Crystal & Space group & Method & Mean atomic volume [A^3/atom] \\
\hline
Pd₂Al & P6₃/mmc & BEEF-vdW & 15.1 \\